HSE06+D3(BJ) predicts that H11Na2O8P in Pmn21 ([100] axis strained uniaxially by +1.5%) has a computed electronic band gap of 7.2 eV.